Simulation summary

YbTe3O8 in P-1 by r2SCAN meta-GGA -> E$_{hull}$ 47 meV per atom, crystal binding energy relative to isolated atoms 4.19 eV per atom, D(E$_{F}$) 0.46 per eV per atom, bare Sommerfeld coefficient 13.0 mJ/(mol K²), crystal density 7.04 g cm⁻³, ΔE$_{f}$ with SOC -1.550 eV per atom
ScTiSnC in P6$_{3}$mc by r2SCAN meta-GGA -> E$_{hull}$ 44 meV per atom, crystal binding energy relative to isolated atoms 5.69 eV per atom, D(E$_{F}$) 0.29 per eV per atom, bare Sommerfeld coefficient 2.72 mJ/(mol K²), crystal density 5.67 g cm⁻³, ΔE$_{f}$ with SOC -0.794 eV per atom
Li$_{4}$Sn in I4/m by r2SCAN+rVV10, harmonic, at constant volume -> C$_{v}$ (r2SCAN, harmonic, T = 298 K) 109.5 J/(mol K)
ScAl$_{2}$CON in R$\bar{3}$m by r2SCAN meta-GGA -> phonon entropy at 50 K 1.8 J/(mol K), phonon entropy at 100 K 10.8 J/(mol K), phonon entropy at 200 K 42.6 J/(mol K), phonon entropy at 298 K 77.4 J/(mol K), phonon entropy at 600 K 160.8 J/(mol K), phonon entropy at 1000 K 232.2 J/(mol K)
Cr$_{5}$Mn, thin film exposing the (100) face, about 13 Å thick ({100} on the underlying cubic axes), with Mo for the outermost Cr by PBEsol+DMFT -> electronic heat capacity coefficient 15.282 mJ/(mol K²)
Ni$_{2}$TeS$_{3}$ in P2$_{1}$ by r2SCAN+rVV10, quasi-harmonic to first order, at constant pressure, with the electrons' part, if any -> C$_{p}$(300 K) from r2SCAN 139.2 J/(mol K)
YCrAs3 in Pmc21 by r2SCAN meta-GGA -> E$_{hull}$ 124 meV per atom, crystal binding energy relative to isolated atoms 4.01 eV per atom, D(E$_{F}$) 0.40 per eV per atom, bare Sommerfeld coefficient 4.70 mJ/(mol K²), crystal density 6.27 g cm⁻³
HfTi$_{2}$N$_{2}$ in Immm by PBEsol+DMFT -> electronic heat capacity coefficient 5.750 mJ/(mol K²)
Sr$_{2}$SiTe$_{2}$Se$_{2}$ in P2$_{1}$/m by a learned potential, harmonic, at constant volume, without any electrons' part, on a structure that the potential relaxed and DFT didn't -> constant-volume heat capacity C$_{V}$ at 298 K (MLIP, harmonic approximation) 164.5 J/(mol K)
CaScAu$_{4}$Al$_{2}$ in R$\bar{3}$m by r2SCAN meta-GGA -> E$_{hull}$ 84 meV per atom, crystal binding energy relative to isolated atoms 4.05 eV per atom, D(E$_{F}$) 0.38 per eV per atom, bare Sommerfeld coefficient 7.12 mJ/(mol K²), crystal density 10 g cm⁻³, ΔE$_{f}$ with SOC -0.696 eV per atom
MgCdSi$_{2}$P$_{4}$ in I$\bar{4}$ by DFT (PBEsol) -> minimum optical phonon frequency ω$_{min}$ at the Γ point (imaginary modes negative) 82.64 cm⁻¹, mean coefficient of linear thermal expansion at T = 300 K 3.384 ×10⁻⁶ K⁻¹, Grüneisen parameter at 300 K 0.479, C$_{p}$ at 300 K 168.80 J/(mol K), entropy at 298.15 K 197.04 J/(mol K)
CsVP$_{2}$S$_{7}$ in C2 by r2SCAN meta-GGA -> phonon entropy at 50 K 53 J/(mol K), phonon entropy at 100 K 124 J/(mol K), phonon entropy at 200 K 243 J/(mol K), phonon entropy at 298 K 331 J/(mol K), phonon entropy at 600 K 507 J/(mol K), phonon entropy at 1000 K 644 J/(mol K)
YAg$_{6}$Al$_{6}$ in Immm by r2SCAN meta-GGA -> E$_{hull}$ 23 meV per atom, crystal binding energy relative to isolated atoms 3.48 eV per atom, D(E$_{F}$) 0.25 per eV per atom, bare Sommerfeld coefficient 7.5 mJ/(mol K²), crystal density 6.50 g cm⁻³
MnGa$_{2}$ in P4/mmm by r2SCAN, harmonic -> r²SCAN-calculated S$_{vib}$ at 298 K 97.5 J/(mol K), highest Γ-point phonon frequency without LO-TO splitting (r2SCAN) 296 cm⁻¹, largest-magnitude imaginary frequency in the r2SCAN phonon spectrum (shown as negative, 0 if none) 0 cm⁻¹, r2SCAN frequency of the lowest optical mode at Γ (negative values denote imaginary frequencies) 122 cm⁻¹, phonon DOS centroid (r2SCAN) 176 cm⁻¹, E$_{ZPE}$ (r2SCAN) 32.8 meV per atom
Ba$_{4}$Ir$_{6}$O$_{19}$ in I23 by r2SCAN meta-GGA -> phonon entropy at 50 K 58 J/(mol K), phonon entropy at 100 K 180 J/(mol K), phonon entropy at 200 K 418 J/(mol K), phonon entropy at 298 K 618 J/(mol K), phonon entropy at 600 K 1056 J/(mol K), phonon entropy at 1000 K 1406 J/(mol K)
A15 V$_{3}$Ge by PBEsol+DMFT -> electronic heat capacity coefficient 23.964 mJ/(mol K²) [experiment: Sommerfeld coefficient 30 mJ/(mol K²)]